Computed values

Within DSH, Mg2TaN3 [C2/m] is found to have a theoretical smallest direct gap of 2.824 eV.
BaEu$_6$H$_2$Si$_3$B$_6$O$_{26}$ [P6mm] was studied in DFT (r2SCAN), where its energy above hull equals 0.0 meV/atom, its cohesive energy equals 6.22 eV/atom and its density equals 5.61 g/cm³.
Ag$_2$TeO$_4$ [C2/m] was studied in DFT (r2SCAN), where its interband onset equals 0.87 eV, its sunlight absorbed by an opaque piece equals 81 %, its daylight through a 10 nm film equals 77 %, its width of hyperbolic range equals 0.00 eV and its mean interband ε2 from 800 to 2500 nm equals 1.2.
Within DFT (r2SCAN), the (001) face of Y$_5$Ge$_2$O$_{12}$ [C2/m] (Y-terminated, with 2 O beneath) is found to have a work function of 3.3 eV.
Within DFT (r2SCAN), Pd8PtSb2 [Immm] is found to have an absorption of a small sphere in water (400 to 700 nm) of 18 μm²/μm³ and an absorption of a small sphere in water (700 to 1350 nm) of 4.4 μm²/μm³.
Pb$_2$HgS$_3$ [Immm] was studied in DFT (LDA), where its volume equals 23 Å³ per atom.
Within r2SCAN+D3(BJ), ZrSn$_2$Se$_6$ [P$\bar{3}$m1] is found to have a volume of 26 Å³ per atom.
ZrMnP [Pnma] was studied in DFT (r2SCAN), where its rms displacement at 298 K (Zr, a) equals 0.057 Å, its rms displacement at 298 K (Zr, b) equals 0.057 Å, its rms displacement at 298 K (Zr, c) equals 0.057 Å, its rms displacement at 298 K (Mn, a) equals 0.061 Å, its rms displacement at 298 K (Mn, b) equals 0.067 Å and its rms displacement at 298 K (Mn, c) equals 0.060 Å.
Within hybrid DFT (HSE06), TlGaSb$_2$O$_8$ [Cmmm] is found to have a theoretical band gap of 2.1 eV.
Sm$_3$NS$_3$ [Pnma] was studied in DFT (r2SCAN), where its elastic constant (C11) equals 103 GPa, its elastic constant (C12) equals 49.0 GPa, its elastic constant (C13) equals 36.9 GPa, its elastic constant (C22) equals 151 GPa, its elastic constant (C23) equals 52.6 GPa and its elastic constant (C33) equals 89.5 GPa.
Th$_2$Ta$_2$O$_9$ [C222$_1$] was studied in r2SCAN shifted to the HSE06 gap, where its refractive index at long wavelengths equals 2.15, its electronic permittivity equals 4.63, its refractive index at 589 nm equals 2.20, its birefringence at long wavelengths equals 0.040, its birefringence at 589 nm equals 0.042 and its Abbe number equals 34.
C$_{14}$H$_{19}$N$_3$ [P2$_1$] was studied in r2SCAN+rVV10, where its formation energy equals -0.1 eV per atom.
CeSn [Pm$\bar{3}$m] was studied in DFT (r2SCAN), where its theoretical band gap equals 0.0 eV.
Within DFT (r2SCAN), Ba$_2$V$_2$Te$_2$O$_{11}$ [P2$_1$/m] is found to have an energy above hull of 2 meV/atom, a cohesive energy of 5.24 eV/atom, a density of 4.83 g/cm³ and a formation energy with spin-orbit coupling of -2.337 eV/atom.
Sr$_3$PtSn$_3$ [P$\bar{1}$] was studied in hybrid DFT (HSE06), where its density of states within about 0.4 eV of the Fermi level equals 0.341 states/eV per atom.
the CoSi$_2$ (110)–monolayer MoSSe (S side down) interface was studied in r2SCAN+rVV10, where its unrelaxed work of separation equals 0.887 J/m², its spacing equals 2.448 Å, its work function of the contact equals 5.047 eV and its change of vacuum level on adding the sheet equals -0.853 eV.